DFT results

We ran r2SCAN+U on BaFe3(PO4)3 [Imma, orthorhombic] and found that its root-mean-square displacement of phosphorus atoms along a at 298 K is 0.066 angstrom, its root-mean-square displacement of phosphorus atoms along b at 298 K is 0.065 angstrom, its root-mean-square displacement of phosphorus along the c axis at 298 K is 0.064 angstrom, its root-mean-square displacement of oxygen atoms along a at 298 K is 0.087 angstrom, its root-mean-square displacement of oxygen atoms along b at 298 K is 0.085 angstrom and its root-mean-square displacement of oxygen along the c axis at 298 K is 0.084 angstrom.
When Cu2MnGaS4 [I-42m] is calculated with r2SCAN meta-GGA, the root-mean-square displacement of copper along the c axis at 298 K is 0.118 angstrom, the √⟨u_⊥c²⟩ of Cu at 298 K is 0.116 angstrom, the root-mean-square displacement of manganese along the c axis at 298 K is 0.114 angstrom, the √⟨u_⊥c²⟩ of Mn at 298 K is 0.104 angstrom, the root-mean-square displacement of gallium along the c axis at 298 K is 0.100 angstrom and the √⟨u_⊥c²⟩ of Ga at 298 K is 0.100 angstrom.
When V2GeC [P6_3/mmc, hexagonal] is calculated with r2SCAN meta-GGA, the root-mean-square displacement of vanadium along the c axis at 298 K is 0.060 angstrom, the √⟨u_⊥c²⟩ of V at 298 K is 0.057 angstrom, the root-mean-square displacement of germanium along the c axis at 298 K is 0.056 angstrom, the √⟨u_⊥c²⟩ of Ge at 298 K is 0.076 angstrom, the root-mean-square displacement of carbon along the c axis at 298 K is 0.067 angstrom and the √⟨u_⊥c²⟩ of C at 298 K is 0.061 angstrom.
We ran r2SCAN meta-GGA on AlSnO3 [P-31m] and found that its root-mean-square displacement of aluminum along the c axis at 298 K is 0.080 angstrom, its √⟨u_⊥c²⟩ of Al at 298 K is 0.062 angstrom, its root-mean-square displacement of tin along the c axis at 298 K is 0.063 angstrom, its √⟨u_⊥c²⟩ of Sn at 298 K is 0.068 angstrom, its root-mean-square displacement of oxygen along the c axis at 298 K is 0.090 angstrom and its √⟨u_⊥c²⟩ of O at 298 K is 0.073 angstrom.
We ran r2SCAN+U on Na2Mn3Cl8 [R-3m, rhombohedral] and found that its root-mean-square displacement of sodium along the c axis at 298 K is 0.152 angstrom, its √⟨u_⊥c²⟩ of Na at 298 K is 0.168 angstrom, its root-mean-square displacement of manganese along the c axis at 298 K is 0.142 angstrom, its √⟨u_⊥c²⟩ of Mn at 298 K is 0.129 angstrom, its root-mean-square displacement of chlorine along the c axis at 298 K is 0.138 angstrom and its √⟨u_⊥c²⟩ of Cl at 298 K is 0.136 angstrom.